Formula & Symmetry & Method & Result \\
\hline
trigonal Bi2 Ca1 O6 & P$\bar{3}$1m & r²SCAN+rVV10 & unit cell volume (9 atoms) 130.6 Å³ \\
monoclinic Hf1 I2 Se2 & C2/m & r²SCAN+D3(BJ) & cell volume (Z = 4) 646.6 Å³ \\
trigonal ordered Sn$_{0.375}$Ge$_{0.25}$Si$_{0.375}$ & P3m1 & r2SCAN & cell volume V 207.8 Å³; number of atoms in the cell 8 \\
orthorhombic Ca3 S4 Sr1 & Cmmm & PBEsol & unit cell volume 374.6 Å³; number of formula units Z 2; volume per atom 23.41 Å³ \\
tetragonal Fe2 O3 Pr2 Se2 & I4/mmm & PET-OMat-S (machine-learned potential) & volume of the unit cell (Z = 2) 319.9 Å³; volume per atom 17.77 Å³ \\
rhombohedral Cu1 Mg6 O7 & R$\bar{3}$m & PBEsol & cell volume (hexagonal axes, Z = 3) 392.9 Å³ \\
triclinic As2 Bi4 Cd3 & P$\bar{1}$ & r²SCAN+rVV10 & unit cell volume 506.2 Å³; number of atoms in the cell 18 \\
rhombohedral Ga4 O9 Sr3 & R32 & r2SCAN & volume of the conventional unit cell (hexagonal axes, Z = 3) 573.6 Å³; volume per atom 11.95 Å³ \\